Simulation summary

At the HSE06 hybrid DFT level, cesium scandium manganese chloride (CsScMnCl₆) (space group No. 149) shows a magnetic moment per formula unit of 5.00 μB.
According to r2SCAN meta-GGA, FePt₃Cu₂ intermetallic (space group No. 123) (remark: another spin order may be lower) has a total spin moment per formula unit of 4.12 μB.
According to BLYP, vanadium cobalt nickel silicide (V₂CoNi₂Si₄) (space group No. 156) (remark: another spin order may be lower) has a net moment of 1.40 μB per formula unit.
According to r2SCAN+rVV10, RbSrTaS4 (space group Pnma) has a total magnetic moment of 0.00 μB/formula unit.
According to r2SCAN meta-GGA, CdCl2-type NiCl₂ (space group No. 166) (remark: other calculations of this phase find no net moment) has a magnetic moment per formula unit of 2.00 μB.
According to r2SCAN meta-GGA, Zr₄SiP (space group No. 97) has a total spin moment per formula unit of 0.00 μB.
According to r2SCAN meta-GGA, barium cadmium oxide (BaCdO₂) (space group No. 62) has a magnetic moment of 0.00 μB per formula unit.
At the r2SCANh level, NdPaO4 (space group R-3m) (remark: 4f moments left out) shows a net magnetic moment of 0.00 μB per formula unit.
According to PBEsol+SOC, NaGaVO4 (space group I-4) (remark: another spin order may be lower) has a net magnetic moment of 1.00 μB/formula unit.
At the GGA-PBEsol level, titanium manganese oxide (TiMn₂O₆) (space group No. 162) (remark: not the ground state) shows a magnetic moment of 6.00 μB/formula unit.
At the HISS level, iron fluoride (FeF₂) (space group No. 139) shows a magnetic moment of 0.00 μB/formula unit.
According to r2SCAN meta-GGA, SrBiFeTiO6 (space group Pc) has a net magnetic moment per formula unit of 0.00 μB.
At the HSE06 hybrid DFT level, indium gallium phosphide (In₄GaP₅) (space group No. 82) shows a net moment of 0.00 μB per formula unit.
At the r2SCAN+D3(BJ) level, V₂Pt₃S₄Se₆ (space group No. 156) (remark: another spin order may be lower) shows a magnetic moment of 2.40 μB/formula unit.
According to r2SCAN meta-GGA, lanthanum chromium cobalt phosphide (La₂CrCo₃P₄) (space group No. 115) (remark: doubtful; another spin order may be lower) has a magnetic moment per formula unit of 2.47 μB.
According to HSE06 hybrid DFT, lithium beryllium arsenide (LiBeAs) (space group No. 129) has a magnetic moment per formula unit of 0.00 μB.